Within PBEsol, harmonic, at constant volume, beta-Li2TiO3 in C2/c is found to have a constant-volume heat capacity at 298 K (PBEsol, harmonic approximation) of 112.2 J/(mol K). In the lab, Li2TiO3 (C2/c) shows a heat capacity of 111 J/(mol K) (298 K).

ilmenite-type CuVO3 in R-3 was studied in PBEsol, harmonic, at constant volume, where its constant-volume heat capacity at 298 K (PBEsol, harmonic approximation) equals 96.5 J/(mol K).

Within PBEsol, harmonic, at constant volume, Au3Cd5 in I4/mcm (element: Au) is found to have a constant-volume heat capacity at 298 K (PBEsol, harmonic approximation) of 196.0 J/(mol K).

Within PBEsol, harmonic, at constant volume, Mg2Nb2O7 in C2/m is found to have a constant-volume heat capacity at 298 K (PBEsol, harmonic approximation) of 208 J/(mol K).

Within PBEsol, harmonic, at constant volume, rhombohedral Ti5CN4 in R-3m is found to have a constant-volume heat capacity at 298 K (PBEsol, harmonic approximation) of 179 J/(mol K).

orthorhombic NaPd3H2 in Cmmm was studied in PBEsol, harmonic, at constant volume, where its constant-volume heat capacity at 298 K (PBEsol, harmonic approximation) equals 121.8 J/(mol K).

Within PBEsol, harmonic, at constant volume, HfZrO4 in P-4m2 is found to have a constant-volume heat capacity at 298 K (PBEsol, harmonic approximation) of 114.0 J/(mol K).

Within PBEsol, harmonic, at constant volume, tetragonal TaV3Al12 in P42/mnm is found to have a constant-volume heat capacity at 298 K (PBEsol, harmonic approximation) of 344 J/(mol K).

orthorhombic Ba2InSbSe5 in Cmc21 was studied in PBEsol, harmonic, at constant volume, where its constant-volume heat capacity at 298 K (PBEsol, harmonic approximation) equals 218.7 J/(mol K).

orthorhombic MnFe4Si3 in Amm2 was studied in PBEsol, harmonic, at constant volume, where its constant-volume heat capacity at 298 K (PBEsol, harmonic approximation) equals 172.0 J/(mol K).

Ir3Ge7 in Im-3m (element: Ge) was studied in PBEsol, harmonic, at constant volume, where its constant-volume heat capacity at 298 K (PBEsol, harmonic approximation) equals 235 J/(mol K).

Within PBEsol, harmonic, at constant volume, orthorhombic CaNi2O4 in Pnma is found to have a constant-volume heat capacity at 298 K (PBEsol, harmonic approximation) of 137.9 J/(mol K).